Computed values

When LiBaH3 (Pm-3m) is calculated with r2SCAN+rVV10, the unit-cell volume (5 atoms) is 63.05 Å³ and the volume per atom is 12.61 Å³. We ran r2SCAN0 on full-Heusler Co2MnSi and found that its volume of the unit cell (Z = 4) is 190.7 Å³. When SrMgSi (P42/mmc) is calculated with PET-OMat-S (machine-learned potential), the unit cell volume (Z = 2) is 179.8 Å³. We ran r2SCAN+rVV10 on LaAuSb (P3m1, no. 156) and found that its unit cell volume is 80.34 Å³ and its number of formula units Z is 1. We ran r2SCAN-L on cotunnite-type PbBr2 (Pnma) and found that its unit cell volume (12 atoms) is 377.0 Å³. We ran r²SCAN on ErNb4C5 (P-1, no. 2) and found that its volume of the conventional unit cell is 237.2 Å³ and its number of formula units Z is 2. We ran PBEsol on KRh2P2 (I4/mmm, no. 139) and found that its unit cell volume (10 atoms) is 194.3 Å³ and its volume per atom is 19.43 Å³. We ran r2SCAN+rVV10 on KFeSe2 (C2/c, no. 15) and found that its conventional cell volume is 432.6 Å³ and its number of formula units Z is 4. We ran LDA on MnPd (P4/mmm, no. 123) (remark: not the ground state) and found that its volume of the unit cell (Z = 1) is 27.61 Å³. When HfSnTe4 (Imma, no. 74) is calculated with PBEsol, the unit-cell volume is 748.3 Å³ and the number of formula units Z is 4. When C15 NaPt2 is calculated with LDA, the cell volume V (Z = 8) is 405.4 Å³. We ran PBE on FeVOF5 (P2_1, no. 4) and found that its conventional cell volume (Z = 2) is 227.8 Å³. We ran LDA on Rb3Ge3BrCl2I6 (Cm, no. 8) and found that its volume of the unit cell (30 atoms) is 1031 Å³ and its volume per atom is 34.37 Å³. We ran r²SCAN on Pb2HfTiO6 (P4/mmm) and found that its unit cell volume is 131.4 Å³ and its number of formula units Z is 1. When Ge2SSe (P4/mmm, no. 123) is calculated with PBEsol, the cell volume V is 81.02 Å³ and the number of formula units Z is 1. When In2SiO5 (Pnma, no. 62) is calculated with SevenNet-0 (machine-learned potential), the cell volume V (Z = 4) is 445.3 Å³.